{"compound": "cubic Sn₂K₂O₃", "system": "p-type carriers", "method": "HSE06+SOC", "Seebeck coefficient at 600 K (doping 1e+18 per cm³) [μV/K]": 411, "Seebeck coefficient at 600 K (doping 1e+19 per cm³) [μV/K]": 221, "Seebeck coefficient at 600 K (doping 1e+20 per cm³) [μV/K]": 78}
{"compound": "NaAg₂ScCl₆ (sodium silver scandium chloride)", "space_group": "R3, No. 146", "method": "DFT-PBEsol", "lowest optical phonon at the zone centre (negative if imaginary) [cm⁻¹]": 36.25, "mean electronic relative permittivity": 3.887, "long-wavelength refractive index (mean over directions)": 1.972, "birefringence (extraordinary less ordinary index)": -0.032}
{"compound": "SrPtGe", "space_group": "P213", "method": "DFT-r2SCAN", "highest phonon energy [meV]": 31}
{"compound": "amorphous Si₀.₈₅Y₀.₀₉Al₀.₀₆O₁.₀₂₃N₀.₆₀₁", "method": "r2SCAN+rVV10", "remark": "a learned potential made the glass", "harmonic heat capacity (100 K) [J/(g K)]": 0.209, "harmonic heat capacity (150 K) [J/(g K)]": 0.350, "harmonic heat capacity (200 K) [J/(g K)]": 0.473, "harmonic heat capacity (250 K) [J/(g K)]": 0.578, "harmonic heat capacity (300 K) [J/(g K)]": 0.666, "harmonic heat capacity (400 K) [J/(g K)]": 0.798}
{"compound": "Hf7AlC2N2", "space_group": "Pmm2", "method": "WC", "density of states within about 0.4 eV of the Fermi level [states/eV per atom]": 0.496}
{"compound": "AgIn5Te8", "space_group": "C2", "method": "r2SCAN+rVV10 shifted to the HSE06 gap", "computed onset above band gap [eV]": 0.63, "onset of direct absorption at 10 per μm [eV]": 2.07, "direct absorption at 589 nm [per μm]": 11, "efficiency of an ideal solar cell 0.5 μm thick by direct absorption [%]": 21.3}
{"compound": "ZrAuHg₄ intermetallic", "space_group": "P6/mmm, No. 191", "method": "DFT-HSE06", "computed band gap [eV]": 0.0}
{"compound": "AgNi₂VS₄ (silver nickel vanadium sulfide)", "space_group": "P4̄2m, No. 111", "system": "uniaxial [110] strain of +2.4%", "method": "DFT-PBEsol", "lowest optical phonon at the zone centre (negative if imaginary) [cm⁻¹]": 61.78}